Simulation summary

Calculations on Cmcm ScGe$_{2}$(001) on top of P4/mmm K$_{2}$PdCl$_{4}$(111) with r²SCAN+rVV10 (remark: this method failed a lab check: work of separation) yield a work of separation per unit area of 1.13 J/m^2.

With r²SCAN+rVV10, we obtain for Fm-3m MnSe(100) on I-42d CuAlSe2(110) a work of separation per unit area of 0.621 J/m^2, a shortest distance across the interface of 2.48 angstrom and an interfacial dipole energy of -1.06 eV.

With r²SCAN+rVV10, we obtain for I-4 ZnGa$_{2}$Te$_{4}$(100) on top of I4mm Pb$_{2}$ZrTiO$_{6}$(110) [perovskite (100)] a work of separation per unit area of 0.295 J/m^2, a shortest distance across the interface of 2.87 angstrom and an interfacial dipole energy of -0.219 eV.

With r²SCAN+rVV10, we obtain for R-3m PtCoO2(11-20) on P41212 TeO2(101) (remark: this method failed a lab check: work of separation) a work of separation per unit area of 1.19 J/m^2.

With r²SCAN+rVV10, we obtain for Cmcm LaRh(010) on top of Pmn2$_{1}$ AgCu$_{2}$PS$_{4}$(010) (remark: this method failed a lab check: work of separation) a work of separation per unit area of 1.98 J/m^2.

With r²SCAN+rVV10, we obtain for Pnma MoO$_{3}$(100) on top of P4mm BaTiO$_{3}$(110) a work of separation per unit area of 0.33 J/m^2, a shortest distance across the interface of 2.80 angstrom and an interfacial dipole energy of 0.32 eV.

Calculations on Fm-3m YP(100) on top of I-42m Cu$_{2}$CdSnTe$_{4}$(001) with r²SCAN+rVV10 (remark: this method failed a lab check: work of separation) yield a work of separation per unit area of 0.695 J/m^2.

With r²SCAN+rVV10, we obtain for Sb(0001) in contact with Mo-ended A15-type Mo$_{3}$Si(110) an interface separation energy of 3.40 J/m^2, a work of adhesion (capped at twice the metal surface energy) of 0.60 J/m^2, a contact angle θ of 0 degrees and an interfacial spacing d of 0.97 angstrom.

With r²SCAN+rVV10, we obtain for Fm-3m PbF$_{2}$(111) on top of P-31m InSiTe$_{3}$(0001) a work of separation per unit area of 0.291 J/m^2, a shortest distance across the interface of 3.46 angstrom and an interfacial dipole energy of 0.180 eV.

Calculations on Fd-3m TiW(110) [bcc (110)] on top of Cmc2$_{1}$ HfGeTe$_{4}$(010) with r²SCAN+rVV10 (remark: this method failed a lab check: work of separation) yield a work of separation per unit area of 2.10 J/m^2.

Calculations on P-3m1 SrMg$_{2}$Sb$_{2}$(0001) on top of Fm-3m CaS(100) with r²SCAN+rVV10 yield a work of separation per unit area of 0.761 J/m^2, a shortest distance across the interface of 2.57 angstrom and an interfacial dipole energy of 0.852 eV.

Calculations on Fm-3m NaCl(100) on top of P4/nmm TmOI(001) with r²SCAN+rVV10 yield a work of separation per unit area of 0.251 J/m^2, a shortest distance across the interface of 3.40 angstrom and an interfacial dipole energy of 0.153 eV.

With r²SCAN+rVV10, we obtain for Fm-3m LaBi(100) on top of Fd-3m LaNi$_{2}$(100) a work of separation per unit area of 1.48 J/m^2, a shortest distance across the interface of 2.64 angstrom and a V$_{CPD}$ of 0.361 eV.

Calculations on Fm-3m ZrN(100) on top of Pbam Ca$_{2}$SnO$_{4}$(101) with r²SCAN+rVV10 (remark: this method failed a lab check: work of separation) yield a work of separation per unit area of 1.46 J/m^2.

Calculations on Pnnm OsP$_{2}$(101) on top of Fd-3m Ge(100) with r²SCAN+rVV10 yield a work of separation per unit area of 2.16 J/m^2, a shortest distance across the interface of 2.55 angstrom and an interfacial dipole energy of 0.104 eV.

With r²SCAN+rVV10, we obtain for Fm-3m HoS(100) on I-42d CuAlTe2(103), fit 2 (remark: this method failed a lab check: work of separation) a work of separation per unit area of 0.918 J/m^2.

Calculations on Pm-3m SrMg(100) on Fm-3m CsF(100), fit 2 with r²SCAN+rVV10 (remark: this method failed a lab check: work of separation) yield a work of separation per unit area of 0.556 J/m^2.

Calculations on I4/mmm La2BiO2(103) on F-43m InSb(110) with r²SCAN+rVV10 (remark: this method failed a lab check: work of separation) yield a work of separation per unit area of 0.56 J/m^2.

With r²SCAN+rVV10, we obtain for P2$_{1}$/m MoTe$_{2}$(001) on top of R-3m BaGeF$_{6}$(11-20) (remark: this method failed a lab check: work of separation) a work of separation per unit area of 0.218 J/m^2.

Calculations on P6$_{3}$mc GaN(11-20) on top of P-31m CaSb$_{2}$O$_{6}$(10-12) with r²SCAN+rVV10 yield a work of separation per unit area of 1.69 J/m^2, a shortest distance across the interface of 1.96 angstrom and an interfacial dipole energy of 0.555 eV.

With r²SCAN+rVV10, we obtain for P4$_{2}$/mnm Ti$_{2}$N(110) on top of P6$_{3}$/mmc Ru(10-10) a work of separation per unit area of 5.38 J/m^2, a shortest distance across the interface of 2.25 angstrom and a V$_{CPD}$ of -1.35 eV.

Calculations on R-3m Al$_{4}$C$_{3}$(0001) on top of P-3m1 MgAl$_{2}$C$_{2}$(0001) with r²SCAN+rVV10 yield a work of separation per unit area of 2.95 J/m^2, a shortest distance across the interface of 2.11 angstrom and an interfacial dipole energy of -0.263 eV.

Calculations on Fm-3m RbF(100) on top of Pm-3m RbAu(110) with r²SCAN+rVV10 yield a work of separation per unit area of 0.339 J/m^2, a shortest distance across the interface of 2.86 angstrom and an interfacial dipole energy of -0.625 eV.

With r²SCAN+rVV10, we obtain for Os(0001) in contact with TaN-ended ε-Fe2N-type Ta$_{2}$N(11−21) an interface separation energy of 5.16 J/m^2, a work of adhesion (capped at twice the metal surface energy) of 5.16 J/m^2, a contact angle θ of 65 degrees and an interfacial spacing d of 2.18 angstrom.

Calculations on F-43m ZnSe(110) on top of Pnma SrGd$_{2}$O$_{4}$(001) with r²SCAN+rVV10 yield a work of separation per unit area of 0.681 J/m^2, a shortest distance across the interface of 1.92 angstrom and an interfacial dipole energy of 0.994 eV.

Calculations on TiN(001) on TeO2(101) (paratellurite structure) with r²SCAN+rVV10 (remark: this method failed its lab check) yield an interface separation energy of 1.30 J/m^2, a work of adhesion (capped at twice the metal surface energy) of 1.30 J/m^2 and a contact angle θ of 106 degrees.

With r²SCAN+rVV10, we obtain for P-31c Ti3O(0001) on P-421c Pd4Se(100) a work of separation per unit area of 5.40 J/m^2, a shortest distance across the interface of 2.54 angstrom and a V$_{CPD}$ of -0.17 eV.

With r²SCAN+rVV10, we obtain for Pnma NiGe(001) on top of I-43d Bi$_{4}$Si$_{3}$O$_{12}$(100) (remark: this method failed a lab check: work of separation) a work of separation per unit area of 1.16 J/m^2.

With r²SCAN+rVV10, we obtain for P2$_{1}$3 RuGe(100) on top of P4$_{2}$/mnm SnO$_{2}$(100) a work of separation per unit area of 1.46 J/m^2, a shortest distance across the interface of 1.82 angstrom and an interfacial dipole energy of -1.46 eV.

Calculations on P-31c Ti6O(0001) on Fm-3m Li3Sb(110), fit 2 with r²SCAN+rVV10 (remark: this method failed a lab check: work of separation) yield a work of separation per unit area of 1.93 J/m^2.

With r²SCAN+rVV10, we obtain for Pm-3m PdCu3(100) on P-3m1 Hf2N2S(01-11) (remark: this method failed a lab check: work of separation) a work of separation per unit area of 1.79 J/m^2.

Calculations on Pnma Ni$_{2}$Si(100) on top of Fm-3m Rb$_{2}$SnCl$_{6}$(100) with r²SCAN+rVV10 (remark: this method failed a lab check: work of separation) yield a work of separation per unit area of 0.45 J/m^2.